BiCrO3 (R3m) | r2SCAN+U | energy separation to the next valence band of the same spin 0.11 eV
Mn4P6ON12 (I-43m) | DFT-r2SCAN | energy separation to the next valence band of the same spin 0.06 eV
TlU(PO4)2 (P-3m1) | r2SCAN+U | energy separation to the next valence band of the same spin 0.12 eV | absolute energy difference between the majority- and minority-spin VBMs 0.17 eV
U2Se3S (C2/m) | r2SCAN+rVV10 | energy separation to the next valence band of the same spin 0.11 eV